Calculated properties

Ba2BiF2 (I4/mmm) was studied in r²SCAN+rVV10, where its cell volume equals 276.1 Å³, its number of atoms in the cell equals 10 and its volume per atom equals 27.61 Å³.
ThFe2Si2 (I4/mmm) was studied in DFT-PBEsol, where its cell volume V (10 atoms) equals 152.3 Å³.